Simulation summary

According to r2SCAN+rVV10, a F$\bar{4}$3m BN(100)/Pnma CsPbBr$_3$(010) stack has a work of separation of 0.546 J/m², a shortest distance across of 2.13 Å and an interface dipole of -0.0264 eV.
In the lab, AgInSe2 (I-42d) shows a = 6.102, c = 11.69 Å (chalcopyrite, 298 K). At the r2SCAN+rVV10 level, chalcopyrite silver indium diselenide (No. 122) shows a lattice constant a of 6.124 Å and a lattice constant c of 11.774 Å.
At the r2SCAN+rVV10 level, a Fm$\bar{3}$m K$_2$Te(111)/P3$_2$21 SiO$_2$(01$\bar{1}$1) stack shows a work of separation of 0.0979 J/m² and an interface dipole of -0.415 eV.
According to r2SCAN, InNbTiC (No. 164) (in the HfNbInC lattice) has an elastic constant C33 of 197.7 GPa, an elastic constant C44 of 78.21 GPa, a Poisson's ratio (Hill average) of 0.174, a longitudinal speed of sound in a polycrystal of 5.688 km/s, a transverse speed of sound in a polycrystal of 3.574 km/s and an elastic Debye temperature of 458.6 K.
According to r2SCAN, CaNaHCl$_2$ (No. 129) has an electrons per atom (filled shells, H 1s) of 1.7, a band centre from the valence band top (filled shells, H 1s) of -0.91 eV, an electrons per atom (filled shells, Cl 3p) of 5.8 and a band centre from the valence band top (filled shells, Cl 3p) of -1.91 eV.
According to r2SCAN+rVV10, Cs2NaBiBr6 (P21/c) has an energy above hull of 5 meV/atom, a cohesive energy of 2.98 eV/atom, a density of 4.48 g/cm³ and a formation energy with spin-orbit coupling of -1.525 eV/atom.
At the r2SCAN level, Hf$_2$CaSrO$_6$ (No. 26) shows a powder d of 0.17 pm/V, a largest d with pump and harmonic polarised alike of 0.30 pm/V and a Miller ratio of 0.006 pm/V.
According to r2SCAN+SOC, SnGe (No. 164) (at 2 GPa) has a volume of 28 Å³ per atom.
At the r2SCAN+U level, Y$_3$VO$_8$H$_3$ (No. 11) (remark: without LO-TO splitting) shows a highest zone-center phonon of 3758 cm⁻¹.
According to HISS, aluminium diboride (No. 191) ([0001] axis strained uniaxially by -1%) has a lowest optical phonon at the zone centre (negative if imaginary) of 326.3 cm⁻¹.
At the r2SCAN+U level, SnZrCrO$_6$ (No. 102) (at a temperature of 600 K) shows a lattice thermal conductivity of 4.5 W/(m K), an isotopically pure lattice thermal conductivity of 4.5 W/(m K), a lattice thermal conductivity in 100 nm grains of 3.8 W/(m K), a lattice thermal diffusivity of 1.3 mm²/s, an isochoric heat capacity of 3.34 MJ/(m³ K) and a heat capacity weighted anharmonic linewidth percent of frequency of 4.8.
At the r2SCAN level, In$_2$CdSiAs$_4$ (No. 121) shows a shear modulus of 31 GPa and a Young's modulus of 80.6 GPa.
At the r2SCAN level, Sr4AuIn (Pnma) shows an electrons per atom (filled shells, Au 5d) of 9.9, a band centre from the Fermi level (filled shells, Au 5d) of -4.60 eV, an electrons per atom (filled shells, In 5s) of 1.7, a band centre from the Fermi level (filled shells, In 5s) of -4.99 eV, an electrons per atom (filled shells, In 5p) of 3.3 and a band centre from the Fermi level (filled shells, In 5p) of -0.92 eV.
According to r2SCAN+rVV10, a (211) slab of Bi$_3$La$_4$ (No. 220) has a surface energy of 0.9 J/m².
At the r2SCAN+rVV10 with HSE06 band edges level, a substitutional F impurity at the Se site in Zn$_2$HgSe$_3$ (No. 9) (position 4a, x/a = 0.14, y/b = 0.09, z/c = 0.4) shows a transition level above valence band (+1/-1) of 1.01 eV and a transition level below conduction band (+1/-1) of 0.43 eV.
As measured, LiAl (Fd-3m) has a formation enthalpy of -0.282 eV/atom (298 K). According to r2SCAN+D4, beta-lithium aluminide (No. 227) has a formation energy of -0.2 eV per atom.
According to r2SCAN, IrLa$_2$O$_4$ (No. 12) has a calculated band gap of 0.0 eV.
According to r2SCAN, NpLiN$_2$ (No. 141) has a site moments (Np) of 1.97 μB and a site moments (N) of -0.19 μB.
According to r2SCAN, the Pd 3d core level of CaLaPd (I4mm) (reference: palladium, in space group 225) has a binding energy from the Fermi level of 336.51 eV, a binding energy shift of 1.43 eV, an initial state part of the shift of 0.78 eV and a screening part of the shift of 0.64 eV.
At the r2SCAN level, MgPtCuZn (I-4m2) shows a colour CIELAB (L*) of 85, a colour CIELAB (a*) of 1, a colour CIELAB (b*) of 23 and a colour CIELAB (C*) of 23.
At the r2SCAN+SOC level, IrNiMn$_2$ (No. 119) shows an orbital moments (spins along c, Ir) of -0.044 μB.
At the rVV10 level, MoTiS$_2$Te$_2$ (No. 156) shows a formation energy of -0.7 eV per atom.
According to r2SCAN, IrV$_2$Ti (No. 216) has a volume of 14 Å³ per atom.
At the r2SCAN level, In$_2$La$_2$Ge (No. 63) shows a magnetic moment of 0.1 μB per atom.
At the r2SCAN+SOC level, Zn$_2$MgCaH$_8$ (No. 147) shows a valence spin splitting of 0.00 meV, a valence spin splitting coefficient α of 0.00 eV Å, a conduction spin splitting of 0.00 meV and a conduction spin splitting coefficient α of 0.00 eV Å.
At the r2SCAN level, Pd$_3$HfSc$_2$Ge$_3$ (No. 38) shows a mean Bader charge (Sc) of 1.61 e, a mean Bader charge (Hf) of 1.65 e, a mean Bader charge (Pd) of -0.82 e and a mean Bader charge (Ge) of -0.80 e.
According to r2SCAN, Ag$_5$TbBa$_2$S$_6$ (No. 12) has a nearest neighbours (Ag–S) of 2.39 Å, a nearest neighbours (Tb–S) of 2.79 Å and a nearest neighbours (Ba–S) of 3.16 Å.
According to HSE06+SOC, BaAg2Se2 (P-3m1) has a undoped Seebeck coefficient (900 K) of -540 μV/K.
At the r2SCAN level, Cs$_3$PrP$_2$O$_8$ (No. 164) shows a volume of 19 Å³ per atom.
According to r2SCAN, SmCuPb (P63mc) has a nearest neighbours (Cu–Pb) of 2.76 Å and a nearest neighbours (Sm–Cu) of 2.98 Å.
In experiments on Sb2S3 (Pnma), the formation enthalpy is -0.31 eV/atom (291 K). At the HSE06+D3 level, antimony(III) sulfide (No. 62) shows a formation energy of -0.3 eV per atom.
According to r2SCAN with HSE06's shift, Ge–Sb–Se glass (49 at.% Ge, 14 at.% Sb and 37 at.% Se) (remark: a learned potential made the glass) has a refractive index at 1550 nm of 4.160.